{"compound": "Fe6Al9Ge", "space_group": "P4/nmm, no. 129", "system": "double counting: fixed, bands: pbesol, kelvin: 600", "method": "PBEsol+DMFT at 600 K with a fixed double counting", "magnetic ions' share of the states at the poorer edge of the gap by DMFT, taken as 0 if there is no gap or a wide band sets it [%]": 0.00, "electronic heat capacity coefficient by DMFT [mJ/(mol K²)]": 13}